First-principles data

| formula | space group | functional | MAE per unit volume K in r2SCAN with self-consistent spin-orbit coupling [MJ/m³] | E_MCA per magnetic atom (self-consistent r2SCAN+SOC) [meV] |
|---|---|---|---|---|
| ThHf2Fe9 | R3m | r2SCAN with spin-orbit coupling, self-consistent | 7.88 | 0.968 |